| Compound | Symmetry | Method | Result |
|---|---|---|---|
| AlInCd<sub>3</sub>S<sub>6</sub> | No. 160 | rVV10 | K<sub>0</sub> 53 GPa |
| RhPd<sub>2</sub>Te<sub>2</sub> | No. 72 | r2SCAN | bandwidth of hyperbolic dispersion 0.00 eV; mean interband ε″ (800–2500 nm) 33 |
| RbPH | No. 1 | r2SCAN | cell volume per atom 28.7 Å^3/atom |
| C<sub>4</sub>H<sub>3</sub>Cl<sub>4</sub>O<sub>4</sub>Rb | No. 2 | r²SCAN+rVV10 | average net Bader charge per Rb atom 0.90 e; average net Bader charge per H atom 0.32 e; average net Bader charge per C atom 1.01 e; average net Bader charge per O atom -1.26 e; average net Bader charge per Cl atom -0.22 e |